First-principles data

[PBE+rVV10L] BaAgAs (space group P63/mmc): unit cell volume (6 atoms) = 165.9 Å³
[r²SCAN] Mg4Pd15Bi (space group P4/mmm): unit cell volume = 311.8 Å³, number of atoms in the cell = 20
[r²SCAN+rVV10] rhombohedral tin monotelluride: cell volume (hexagonal axes, Z = 3) = 191.6 Å³
[PBEsol] In4BP3As2 (space group R3m): unit-cell volume (hexagonal axes) = 712.0 Å³, number of atoms in the cell = 30